compound  symmetry  case  functional  harmonic phonon heat capacity at 298 K calculated with a machine-learned potential [J/(mol K)]
Sc₃S₄ (scandium sulfide)  I4/mmm  -  a learned potential, harmonic, at constant volume, without any electrons' part, on a structure that the potential relaxed and DFT didn't  155.4
dibarium ferrite (Ba2Fe2O5)  Imma  -  a learned potential, harmonic, at constant volume, without any electrons' part, on a structure that the potential relaxed and DFT didn't  187.2
Zr₂N (zirconium nitride)  P4₂/mnm  -  a learned potential, harmonic, at constant volume, without any electrons' part, on a structure that the potential relaxed and DFT didn't  62.1
BeHf₆I₁₂ (beryllium hafnium iodide)  R3̄  element: Be  a learned potential, harmonic, at constant volume, on a structure that the potential relaxed and DFT didn't  450
SrCaAlGeO₆  F4̄3m  -  a learned potential, harmonic, at constant volume, without any electrons' part, on a structure that the potential relaxed and DFT didn't  196
Ca3Ag6Sn5  Immm  element: Ca  a learned potential, harmonic, at constant volume, without any electrons' part, on a structure that the potential relaxed and DFT didn't  340
La₂Mg₃Ge₃ (lanthanum magnesium germanide)  Pnma  -  PET-MAD, harmonic, at constant volume, on a structure that the potential relaxed and DFT didn't  188.8
Ta₂MoC₂ (tantalum molybdenum carbide)  P4/nmm  -  PET-MAD, harmonic, at constant volume, on a structure that the potential relaxed and DFT didn't  99.0
FeVSbO₆  P4₂nm  -  a learned potential, harmonic, at constant volume, without any electrons' part, on a structure that the potential relaxed and DFT didn't  162.0
Sc₄AgAlSi₄ (scandium silver aluminum silicide)  P4/m  -  a learned potential, harmonic, at constant volume, without any electrons' part, on a structure that the potential relaxed and DFT didn't  221
In2SiO5  C2/c  -  PET-MAD, harmonic, at constant volume, on a structure that the potential relaxed and DFT didn't  143.2
Sc₃Re₂GeSi₃  Pnma  element: Ge  a learned potential, harmonic, at constant volume, on a structure that the potential relaxed and DFT didn't  198.0
Ba4CaGe  P4/nmm  -  PET-MAD, harmonic, at constant volume, on a structure that the potential relaxed and DFT didn't  147.0
Sr₂TaP₂ (strontium tantalum phosphide)  Pmmn  -  PET-MAD, harmonic, at constant volume, on a structure that the potential relaxed and DFT didn't  117.0
InGa₃S₆ (indium gallium sulfide)  P3̄1m  -  PET-MAD, harmonic, at constant volume, on a structure that the potential relaxed and DFT didn't  225
Ni₂Ir₂S₅ (nickel iridium sulfide)  I4̄  -  PET-OMat, harmonic, at constant volume, on a structure that the potential relaxed and DFT didn't  198.9